Simulation summary

Calculations on Cu2InSi [P21/m] with MACE-MPA-0 (machine-learned potential) (remark: without LO-TO splitting) yield a highest zone-center phonon frequency of 304 cm⁻¹.
With r²SCAN+U shifted to the HSE06 gap, we obtain for Ca5Mn7O24Sr3Ti [Cm] a refractive index at long wavelengths of 2.53, an electronic permittivity of 6.41, a refractive index at 589 nm of 2.84, a birefringence at long wavelengths of 0.018, a birefringence at 589 nm of 0.047 and an onset of direct absorption at 1 per μm of 2.50 eV.